First-principles data

When monoclinic KZrSe2F [P2_1/m, no. 11] is calculated with r²SCAN+rVV10, the calculated direct gap Eg^dir is 1.51 eV.
When CaInNpCl6 [P-31c] is calculated with r²SCAN+U, the calculated direct gap Eg^dir is 2.87 eV and the calculated SOC-corrected band gap is 2.73 eV.
We ran HSE06 on orthorhombic HfSi2O3N2 [Pbam, no. 55] and found that its calculated direct gap Eg^dir is 3.76 eV and its calculated SOC-corrected band gap is 3.21 eV.
Measurements on SrBi2Ta2O9 (Cmc21) find a band gap of 3.94 eV (photoconductivity). We ran HSE06 on orthorhombic SrBi2Ta2O9 [Cmc2_1, no. 36] and found that its calculated direct gap Eg^dir is 3.78 eV and its calculated SOC-corrected band gap is 3.78 eV.
We ran r2SCAN on ScMoN2 [P-1] and found that its calculated direct gap Eg^dir is 0.84 eV.
We ran r²SCAN+U on tetragonal YMnO4 [I4_1/amd, no. 141] and found that its calculated direct gap Eg^dir is 1.85 eV.
We ran r2SCAN on rhombohedral Li8SnO6 [R-3, no. 148] and found that its calculated direct gap Eg^dir is 4.94 eV and its calculated SOC-corrected band gap is 4.88 eV.
Experimentally, CdSc2S4 (Fd-3m) has an optical gap of 2.3 eV (spinel, optical absorption). We ran PBE0 on CdSc2S4 [Fd-3m] (on the r2SCAN structure) and found that its calculated direct gap Eg^dir is 2.65 eV.
When ZnInAl2As3Se [Pmm2] is calculated with HSE06, the calculated direct gap Eg^dir is 1.73 eV, the calculated SOC-corrected band gap is 1.64 eV, the density ρ is 4.60 g/cm3 and the formation energy with respect to competing phases is 32 meV atom⁻¹.
When monoclinic K5Ce2(SO4)6·H2O [Cc, no. 9] is calculated with HSE06, the calculated direct gap Eg^dir is 0.26 eV.
We ran HSE06 on LaB5O9 [P21/c] and found that its calculated direct gap Eg^dir is 7.50 eV and its calculated SOC-corrected band gap is 7.39 eV.
We ran HSE06 on monoclinic C7H10N2 [P2_1/c, no. 14] and found that its calculated direct gap Eg^dir is 4.40 eV and its calculated SOC-corrected band gap is 4.30 eV.
We ran HSE06 on Rb3Sn2(SO4)2Cl3 [C2/m] and found that its calculated direct gap Eg^dir is 4.29 eV, its calculated SOC-corrected band gap is 3.86 eV and its calculated direct gap Eg,dir with spin-orbit coupling included is 4.26 eV.
When Rb3VCl6 [C2/c] is calculated with HSE06, the calculated direct gap Eg^dir is 3.05 eV.
We ran HSE06 on 3R-ZrCl2 and found that its calculated direct gap Eg^dir is 2.06 eV.
When trigonal NaBaScCl6 [P-31c, no. 163] is calculated with HSE06, the calculated direct gap Eg^dir is 5.75 eV and the calculated SOC-corrected band gap is 5.72 eV.
We ran GW (G0W0@r²SCAN) on rhombohedral K2BaCr2O8 [R-3m, no. 166] and found that its calculated direct gap Eg^dir is 5.78 eV, its quasi-particle pole strength at the valence band top is 0.75, its renormalisation factor Z at the conduction-band minimum is 0.76, its calculated SOC-corrected band gap is 5.58 eV and its calculated direct gap Eg,dir with spin-orbit coupling included is 5.77 eV.
We ran HSE06 on hexagonal Sr6MnN5 [P6_3/mcm, no. 193] and found that its calculated direct gap Eg^dir is 1.88 eV.
We ran HSE06 on monoclinic BaSr2RuO6 [P2_1/c, no. 14] and found that its calculated direct gap Eg^dir is 1.30 eV.
We ran HSE06 on cubic CaGd2O4 [Fd-3m, no. 227] and found that its calculated direct gap Eg^dir is 5.49 eV.
When orthorhombic Al4As2O9 [Pbam, no. 55] is calculated with HSE06, the calculated direct gap Eg^dir is 5.30 eV and the calculated SOC-corrected band gap is 5.23 eV.
When tetragonal TlAuGeTe3 [I422, no. 97] is calculated with HSE06, the calculated direct gap Eg^dir is 1.11 eV and the calculated SOC-corrected band gap is 0.92 eV.
We ran HSE06 on rhombohedral RbTl2AsBr6 [R-3, no. 148] and found that its calculated direct gap Eg^dir is 3.88 eV, its calculated SOC-corrected band gap is 3.51 eV and its calculated direct gap Eg,dir with spin-orbit coupling included is 3.75 eV.
We ran HSE06 on monoclinic NaSbO2F2 [P2_1/c, no. 14] and found that its calculated direct gap Eg^dir is 4.56 eV, its calculated SOC-corrected band gap is 4.54 eV and its calculated direct gap Eg,dir with spin-orbit coupling included is 4.56 eV.